DFT results

[HSE06] MgZrN₂ (#141): volume of the conventional unit cell (16 atoms) = 181.4 Å³, volume per atom = 11.34 Å³
[r2SCAN] HfRu₂Cd (#123): conventional cell volume = 65.56 Å³, number of formula units Z = 1, volume per atom = 16.39 Å³
[CHGNet 0.3.0 (machine-learned potential)] Ga2AlSbAs2 (Imm2): conventional cell volume = 307.5 Å³, number of formula units Z = 2
[r2SCAN] IrSbTe (#198): unit-cell volume = 268.0 Å³, number of atoms in the cell = 12
[r2SCAN] CaNiGa₆ (#123): unit-cell volume (8 atoms) = 140.9 Å³
[r²SCAN+rVV10] Ba₄Fe₂Te₄I₅ (#87): volume of the conventional unit cell (30 atoms) = 1130 Å³
[mBEEF] La₂Zn₂SiGe (#187): unit cell volume = 135.8 Å³, number of atoms in the cell = 6, volume per atom = 22.63 Å³
[r²SCAN+D3(BJ)] Li6YLuP4 (C2/m): unit cell volume = 368.9 Å³, number of formula units Z = 2
[PBEsol] SrPdMnGe2 (F222): cell volume V (Z = 4) = 380.6 Å³
[r2SCAN] K₂NiH₆ (#164): unit-cell volume = 119.7 Å³, number of formula units Z = 1
[r²SCAN+U] MgFe4MoO8 (C2/m): volume of the unit cell = 308.8 Å³, number of formula units Z = 2
[HSE06] Nd₃GaTe₂ (#12): cell volume = 744.7 Å³, number of atoms in the cell = 24
[PBE] Te-I: unit cell volume = 104.0 Å³, number of atoms in the cell = 3, volume per atom = 34.67 Å³
[PBE] Zn2Al3F13 (R-3m): cell volume (hexagonal axes, Z = 3) = 1165 Å³, volume per atom = 21.58 Å³
[r2SCAN] Ti₅WZn₂ (#139): cell volume = 257.0 Å³, number of formula units Z = 2, volume per atom = 16.06 Å³
[r2SCAN] SrC2 (Immm): volume of the unit cell = 117.5 Å³, number of atoms in the cell = 6